* Co2Fe3Ir3 [P4mm]: r2SCAN+DMFT at 600 K with a fixed double counting, paramagnetic, with an assumed rate for phonons paramagnetic-state electrical resistivity at 600 K from dynamical mean-field theory 59 μΩ cm, thermopower S (DMFT, PM phase, 600 K) -1 μV/K
* CoPt8 [I4/mmm], j: 0.5, double counting: fixed, bands: r2scan, kelvin: 600: r2SCAN+DMFT at 600 K with J = 0.5 eV and a fixed double counting, paramagnetic, with an assumed rate for phonons (remark: with mostly assumed scattering) paramagnetic-state electrical resistivity at 600 K from dynamical mean-field theory 16 μΩ cm